Computed values

[r²SCAN+rVV10] UPbBr6 in C2/c, no. 15: unit cell volume (Z = 4) = 1179 Å³, volume per atom = 36.85 Å³
[DFT-r2SCAN] VRhGa in P-62m: unit cell volume = 125.0 Å³, number of formula units Z = 3, volume per atom = 13.89 Å³
[DFT-PBEsol] Pb6S2TeSe3 in C2: unit cell volume (Z = 2) = 677.0 Å³
[DFT-r2SCAN] FeCaSiO5 in C2/c, no. 15: unit cell volume (32 atoms) = 352.6 Å³, volume per atom = 11.02 Å³
[PET-MAD-S 1.6 (machine-learned potential)] SnRaLi2Se4 in I-42m, no. 121: unit cell volume = 461.2 Å³, number of formula units Z = 2, volume per atom = 28.83 Å³
[r²SCAN+rVV10] SiBO3F in P21, no. 4: unit cell volume (12 atoms) = 125.2 Å³, volume per atom = 10.43 Å³
[DFT-r2SCAN] Ti2Mg3B10 in P6/mmm, no. 191: unit cell volume (Z = 2) = 273.6 Å³
[DFT-r2SCAN] Pt4Rh2NiAl7 in C2/m: unit cell volume = 385.7 Å³, number of formula units Z = 2
[r²SCAN+U] CoFe4AlO8 in P-1: unit cell volume (Z = 1) = 144.9 Å³
[BEEF-vdW] TaWN2 in Imm2: unit cell volume = 170.9 Å³, number of atoms in the cell = 16
[DFT-r2SCAN] SnAu2Mg7 in I4/mmm, no. 139: unit cell volume (20 atoms) = 434.6 Å³
[DFT-PBEsol] LiNaH4O2BrI in Pm, no. 6: unit cell volume (10 atoms) = 153.5 Å³, volume per atom = 15.35 Å³